Crystal; Symmetry; Method; Result
Zr3Fe8Ge; No. 160; DFT-r2SCAN; "energy above hull 115 meV/atom; cohesive energy 5.01 eV/atom; states at Fermi level 0.38 per eV per atom; unenhanced Sommerfeld coefficient 10.7 mJ/(mol K²); density 7.63 g/cm³"
AgFe3(SO4)2(OH)6; No. 166; r2SCAN+U; "isochoric heat capacity (50 K) 70 J/(mol K); isochoric heat capacity (100 K) 164 J/(mol K); isochoric heat capacity (200 K) 299 J/(mol K); isochoric heat capacity (298 K) 390 J/(mol K); isochoric heat capacity (600 K) 517 J/(mol K); isochoric heat capacity (1000 K) 572 J/(mol K)"
ScNi2P2; No. 164; PBEsol+DMFT; electronic heat capacity coefficient γ 12.895 mJ/(mol K²)
LaZn3As3; No. 62; DFT-r2SCAN; "isochoric heat capacity (50 K) 66.5 J/(mol K); isochoric heat capacity (100 K) 125.3 J/(mol K); isochoric heat capacity (200 K) 159.6 J/(mol K); isochoric heat capacity (298 K) 167.3 J/(mol K); isochoric heat capacity (600 K) 172.9 J/(mol K); isochoric heat capacity (1000 K) 173.6 J/(mol K)"
Y5GeSi2; No. 140; DFT-r2SCAN; "energy above hull 59 meV/atom; cohesive energy 5.00 eV/atom; states at Fermi level 0.95 per eV per atom; unenhanced Sommerfeld coefficient 18.00 mJ/(mol K²); density 4.86 g/cm³"
La2MgPd2; No. 127; DFT-r2SCAN; "energy above hull 0.0 meV/atom; cohesive energy 4.29 eV/atom; states at Fermi level 0.66 per eV per atom; unenhanced Sommerfeld coefficient 7.70 mJ/(mol K²); density 6.83 g/cm³"
Ba2Ni3Ge2; No. 51; DFT-r2SCAN; "energy above hull 93 meV/atom; cohesive energy 4.06 eV/atom; states at Fermi level 0.61 per eV per atom; unenhanced Sommerfeld coefficient 10.08 mJ/(mol K²); density 6.63 g/cm³"
Hf3Pd2In3; P-62m; DFT-r2SCAN; "energy above hull 15 meV/atom; cohesive energy 4.82 eV/atom; states at Fermi level 0.58 per eV per atom; unenhanced Sommerfeld coefficient 10.88 mJ/(mol K²); density 11.33 g/cm³; formation energy with spin-orbit coupling -0.510 eV/atom"
MnCo3B4; No. 6; r2SCAN+DMFT at 600 K with a fixed double counting; "magnetic ions' share of the states at the poorer edge of the gap by DMFT, taken as 0 if there is no gap or a wide band sets it 0.00 %; electronic heat capacity coefficient by DMFT 21.6 mJ/(mol K²)"
Au8AlGe2; No. 71; DFT-r2SCAN; "energy above hull 102 meV/atom; cohesive energy 3.52 eV/atom; states at Fermi level 0.28 per eV per atom; unenhanced Sommerfeld coefficient 7.3 mJ/(mol K²); density 14.55 g/cm³; formation energy with spin-orbit coupling -0.001 eV/atom"
IrNi6Cu; No. 123; PBEsol+DMFT; electronic heat capacity coefficient γ 42.024 mJ/(mol K²)
Ba2AgSi; Amm2; DFT-r2SCAN; "energy above hull 80 meV/atom; cohesive energy 3.24 eV/atom; states at Fermi level 0.60 per eV per atom; unenhanced Sommerfeld coefficient 5.72 mJ/(mol K²); density 4.99 g/cm³"
YSc3In4; No. 51; DFT-r2SCAN; "energy above hull 33 meV/atom; cohesive energy 3.76 eV/atom; states at Fermi level 0.41 per eV per atom; unenhanced Sommerfeld coefficient 7.68 mJ/(mol K²); density 6.08 g/cm³"
Ba2Sc2O5; Pnma; DFT-r2SCAN; "vibrational entropy (50 K) 18.0 J/(mol K); vibrational entropy (100 K) 62.1 J/(mol K); vibrational entropy (200 K) 149.4 J/(mol K); vibrational entropy (298 K) 218.7 J/(mol K); vibrational entropy (600 K) 360.0 J/(mol K); vibrational entropy (1000 K) 470.7 J/(mol K)"
TiPd7; No. 139; DFT-r2SCAN; "energy above hull 9 meV/atom; cohesive energy 4.55 eV/atom; states at Fermi level 0.81 per eV per atom; unenhanced Sommerfeld coefficient 15.20 mJ/(mol K²); density 11.08 g/cm³"
Ti8Cd; No. 139; PBEsol+DMFT; electronic heat capacity coefficient γ 30.978 mJ/(mol K²)